DFT results

r2SCANh gives Fr3TeO3I in P3, No. 143 a net magnetic moment μ of 0.00 Bohr magnetons per atom.
r2SCAN+rVV10 gives HfSiF8 in Cccm, No. 66 a net magnetic moment μ of 0.00 Bohr magnetons per atom.
r2SCAN+rVV10 gives URb2S2Br2 in I4/mmm, No. 139 a net magnetic moment μ of 0.00 Bohr magnetons per atom.
HSE06 gives TiNaCsO3 in Cmcm, No. 63 a net magnetic moment μ of 0.00 Bohr magnetons per atom.
r2SCAN+U+rVV10 predicts that K2Fe2O(C2O4)2Cl2·4H2O in Fdd2, No. 43 has a net magnetic moment μ of 0.00 Bohr magnetons per atom.
r2SCAN+U+rVV10 gives InNiRbBr6 in P312, No. 149 a net magnetic moment μ of 0.22 Bohr magnetons per atom.
r2SCAN+rVV10 predicts that ZrPaI4 in Cm, No. 8 has a net magnetic moment μ of 0.00 Bohr magnetons per atom.
PBEsol+SOC gives spinel MgV2O4 in Fd-3m (-1.6% uniaxial strain along [001]) (remark: not the ground state) a net magnetic moment μ of 0.55 Bohr magnetons per atom.
r²SCAN gives HfTi2Si in Cmcm a net magnetic moment μ of 0.00 Bohr magnetons per atom.
r²SCAN gives Pd2Mo in Immm, No. 71 a net magnetic moment μ of 0.00 Bohr magnetons per atom.
r²SCAN predicts that PuAgF6 in P-31c, No. 163 has a net magnetic moment μ of 0.38 Bohr magnetons per atom.
r2SCAN+rVV10 predicts that PtCs2O2 in I4/mmm, No. 139 has a net magnetic moment μ of 0.00 Bohr magnetons per atom.